r²SCAN predicts that Bi2CaO4 in C2/c has a position of the hole polaron level relative to the valence band edge of 1.63 eV and an E_ST (hole) of 0.622 eV.
r²SCAN gives KC2PO4N4H6 in Fdd2 a position of the hole polaron level relative to the valence band edge of 1.70 eV and an E_ST (hole) of 0.73 eV.
r2SCAN+rVV10 predicts that CuC6O2NH4 in Fdd2 has a position of the hole polaron level relative to the valence band edge of 1.23 eV and an E_ST (hole) of 0.652 eV.
r²SCAN gives BaZnO2 in P3121 a position of the hole polaron level relative to the valence band edge of 0.78 eV and an E_ST (hole) of 0.28 eV.